DFT results

compound & space group & theory & cell volume per atom [Å³/atom] \\
\hline
Sr2AuP & R3m & r²SCAN+rVV10 & 31.2 \\